Computed values

Q: What does r2SCAN+rVV10 give for TmHo₂Rb₃Te₆ (#12)?
A: The energy spacing of the two uppermost valence bands is 0.00 eV.

Task: estimate the LDA result for AuAgTa₆ (#200).
Answer: electronic DOS in a window of about ±0.2 eV centered on the Fermi energy 1.516 states/eV per atom

Q: What does r2SCANh give for CsYZnSe3 (Cmcm) (on the r2SCAN+rVV10 structure)?
A: The theoretical bandgap energy is 3.15 eV.
When it is measured, the band gap is 2.41 eV (orthorhombic, single crystal, (010) face).

Task: estimate the r²SCAN result for ScCu6Zn6 (Immm).
Answer: bulk modulus B_0 121 GPa